Simulation summary

| Compound | Space group | Functional | Result |
|---|---|---|---|
| Li2CdSnS4 | I-42m | r2SCAN+rVV10 | volume of the conventional unit cell 357.0 Å³; number of formula units Z 2 |
| Rh13Pt3 | Amm2 | r²SCAN | cell volume V 448.3 Å³; number of formula units Z 2 |
| Ba5Mg | C2/m | r²SCAN | conventional cell volume (12 atoms) 695.0 Å³ |
| ZrBeZn | P63mc | r²SCAN | unit cell volume 91.92 Å³; number of formula units Z 2 |
| Cd3AlGa2Sb3Te3 | Cm | GGA-PBEsol | unit-cell volume 749.9 Å³; number of formula units Z 2 |
| Ni2CuGa | P4/mmm | LDA | unit cell volume 43.68 Å³; number of formula units Z 1 |
| NaBa2H2I3 | I4/mmm | r²SCAN | unit-cell volume (16 atoms) 505.1 Å³; volume per atom 31.57 Å³ |
| La3ZrSb5 | P63/mcm | r2SCAN+rVV10 | cell volume V 513.7 Å³; number of atoms in the cell 18 |
| Li2Ta3N5 | C2/m | r²SCAN | cell volume (Z = 4) 396.8 Å³; volume per atom 9.920 Å³ |
| Y2AlInI8 | P-1 | LDA | unit cell volume 458.8 Å³; number of formula units Z 1 |
| RbSrAs | P4/nmm | r²SCAN | conventional cell volume (Z = 2) 238.3 Å³ |
| Pb5C4Ge | Imm2 | GGA-PBEsol | volume of the unit cell (20 atoms) 412.0 Å³ |
| ScPt2In | P4/mmm | r²SCAN | unit cell volume (Z = 1) 70.58 Å³ |
| Pb2CdSnTe4 | R-3m | PET-OMat-S (machine-learned potential) | unit cell volume (hexagonal axes, Z = 3) 794.6 Å³; volume per atom 33.11 Å³ |
| HgPbMn2Te4 | C2/m | GGA-PBEsol | cell volume V 416.2 Å³; number of formula units Z 2 |
| Co2AuSn4 | R-3m | r²SCAN | unit cell volume (hexagonal axes) 405.6 Å³; number of formula units Z 3 |